| Compound | Symmetry | Case | Functional | Remark | Electron effective mass [electron masses] |
|---|---|---|---|---|---|
| SnTi₄S₁₀ | C2/m | - | r2SCAN+D3(BJ) | doubtful | 0.70 |
| BiAuCs₂ | Cmcm | (100) plane strained biaxially by +1.5% | HSE | - | 0.22 |
| La2WO6 | P2/c | - | r²SCAN | - | 4.80 |
| Sn₂PbSrO₆ | I4̄2m | (100) plane strained biaxially by +1.5% | r²SCAN | - | 0.40 |
| HgAg₂SiS₄ | I4̄2m | - | r²SCAN | - | 0.19 |
| KTlZnBr4 | P21/m | - | r2SCAN+rVV10 | - | 0.90 |
| YAgCsBr₆ | C2 | - | r2SCAN+rVV10 | - | 15.00 |
| MnCsSe₂ | C2/c | - | r2SCAN+rVV10 | - | 2.20 |
| NH₅AlBP₂O₉ | P2₁/c | - | r²SCAN | - | 0.59 |
| Ag₂Rb₂SiS₄ | C2/c | - | r2SCAN+rVV10 | - | 0.37 |
| Sn₄Ca₂Se₃S₃ | P2/c | m/n superlattice, m = 2, n = 2 | HSE | - | 0.21 |
| Rb2Ga2Br5Cl | P1 | - | GGA-PBEsol | - | 0.73 |
| NiFeP₂O₈ | R3 | - | r2SCAN+U | - | 8.20 |
| Zn₅CdS₄Se₂ | P3m1 | - | HSE | - | 0.18 |
| PaMg₅N₅ | C2/m | - | r²SCAN | - | 0.26 |
| Cs3PbHg2Cl9 | P-3m1 | - | r2SCAN+rVV10 | - | 0.25 |
| Tl₂NaRbCl₈ | I4̄ | - | r2SCAN+rVV10 | - | 0.64 |
| BiLaSrBaO₆ | P1̄ | - | r²SCAN | - | 0.61 |
| InCdNaCl₆ | P312 | - | GGA-PBEsol | - | 0.45 |
| Fr2K2OI2 | I4/mmm | - | optPBE-vdW | - | 0.30 |
| Ag3Bi3TiSe8 | R-3m | - | r2SCAN+rVV10 | - | 1.70 |
| C₃H₅As₃O₈ | Cmc2₁ | - | rVV10 | doubtful | 1.11 |
| GaAlIn₈P₆Sb₄ | C2 | - | r2SCAN+rVV10 | - | 0.05 |
| BZO | R3̄c | - | r²SCAN | - | 0.56 |